Computed values

| Formula | Symmetry | System | Functional | Result |
|---|---|---|---|---|
| CoNb3Te6 | P6322 | - | r2SCAN | DOS at the Fermi level (SOC included) 0.45 per eV per atom |
| RaFeF6 | C2/m | - | r²SCAN+U shifted to the HSE06 gap | static index of refraction (electronic only) 1.71; optical permittivity ε_opt 2.93; refractive index at a wavelength of 589 nm 1.86; Δn(λ → ∞) 0.065; birefringence at a wavelength of 589 nm 0.052; direct absorption edge (α = 1 μm⁻¹) 2.19 eV |
| Ho2NiB4O10 | P21/c | - | r²SCAN+U | Ho 5d orbital occupancy per atom 1.2; mean energy of the filled holmium 5d states measured from the valence band edge -3.48 eV; Ni 3d orbital occupancy per atom 8.2; mean energy of the filled nickel 3d states measured from the valence band edge -2.62 eV; B 2p orbital occupancy per atom 1.0; mean energy of the filled boron 2p states measured from the valence band edge -5.85 eV |
| ScAlWO6 | P-31c | conduction-band electrons | r²SCAN with spin–orbit coupling | absolute Seebeck coefficient S(T = 300 K) at doping level N = 1e+18 cm⁻³ -611 μV/K; absolute Seebeck coefficient S(T = 300 K) at doping level N = 1e+19 cm⁻³ -415 μV/K; absolute Seebeck coefficient S(T = 300 K) at doping level N = 1e+20 cm⁻³ -237 μV/K; absolute Seebeck coefficient S(T = 300 K) at doping level N = 1e+21 cm⁻³ -92 μV/K |
| MnNi2Pt6 | C2/m | - | r2SCAN | free-carrier plasma frequency 2.44 eV; vF,rms 2.26 ×10⁵ m/s; ρλ 21.1 ×10⁻¹⁶ Ω m²; ωp,min 2.13 eV; largest principal plasma frequency 2.67 eV; ρλ product along the best axis 18.3 ×10⁻¹⁶ Ω m² |
| NbNi | Cmcm | (001)-oriented surface, spin-unpolarized | r2SCAN | work function Φ 4.5 eV |
| CaLa2Zn3 | P4/mmm | - | TM | DOS within ~0.4 eV of EF 0.839 states/eV per atom |
| Sc2ZrN3 | Immm | F_{i} center | r2SCAN | binding energy Eb of one inserted F atom 0.56 eV; partial atomic volume of a single added F atom 12.0 Å^3; change in the cell's net magnetic moment due to a single fluorine interstitial 0.00 μ_B |
| Ba3Mo2O7 | I4/mmm | - | HSE06, on the structure from r²SCAN+U | optical permittivity ε_opt 5.92 |
| Ta5Co4Mo | P4/mmm | - | rev-vdW-DF2 | atomic volume 15 Å³/atom |
| Cs6BrCl5 | C2/m | - | r²SCAN+rVV10 | formation energy -2.3 eV atom⁻¹ |
| Sr3ZnRu2O9 | P-3m1 | - | r2SCAN | distance to the convex hull 8 meV atom⁻¹; crystal binding energy relative to isolated atoms 5.13 eV atom⁻¹; density 6.10 g/cm³ |
| Nb4N5 | I4/m | +0.75% uniaxial deformation along [100] | MACE-MPA-0 (machine-learned potential) | lowest Γ-point phonon frequency excluding acoustic modes (imaginary reported as negative) 86.93 cm-1 |
| TaNbMo3 | R3m | - | HSE06 | lowest Γ-point phonon frequency excluding acoustic modes (imaginary reported as negative) 172.6 cm-1 |
| AuV2O6 | P-1 | - | r²SCAN+U | ΔE to next VB (same spin) 1.48 eV |
| FrCoF6 | P-1 | - | r²SCAN+U | DOS effective mass md* of the conduction band 17 mₑ; CB effective density of states at 300 K 1.8e+21 per cm³; splitting between the lowest CB and the next like-spin CB 0.07 eV; effective mass of holes 5.5 mₑ; effective hole mass for density of states calculations 5.6 mₑ; valence-band effective DOS at 300 K 3.3e+20 per cm³ |